1. face-centered cubic Pt: SCAN unit-cell volume (4 atoms) 59.15 Å³, volume per atom 14.79 Å³
2. SnZnSe2 (space group I4/mcm): LDA unit-cell volume 329.1 Å³, number of formula units Z 4
3. Ca2Cu (space group I4/mmm): r²SCAN unit-cell volume (Z = 2) 170.5 Å³, volume per atom 28.42 Å³
4. Zr3Co2Ga3 (space group P-62m): PBEsol unit-cell volume 130.2 Å³, number of formula units Z 1